First-principles data

Crystal  Symmetry  Method  Remark  Net magnetic moment [μB/formula unit]
As1 Cl1 Cu1 Sc1  R3m  DFT (LDA)  -  0.00
potassium manganate  Pnma  r²SCANh  the magnetic order is undecided  1.00
CsPd2Hg3  P6/mmm  r²SCAN+rVV10  -  0.00
Ge2 P2 Se6  R-3  r²SCAN+rVV10  -  0.00
Al2 Fe1 Sc8  C2/m  DFT-r2SCAN  -  0.36
magnesium orthosilicate  Fd-3m  DFT-PBE  -  0.00
C1 Fe3 Mn3  Fd-3m  DFT-PBE  another spin order may be lower  11.99
Ba1 Bi1 Lu1 O6 Sr1  F-43m  DFT-r2SCAN  -  0.00
Hg3 O6 V2  P-1  DFT-r2SCAN  -  0.00
FeNiAs  P-62m  BEEF-vdW  not the ground state  2.25
Ca1 O7 Sn3  Cc  HSEsol  -  0.00
Hf4C3N  Pm-3m  DFT-r2SCAN  -  0.00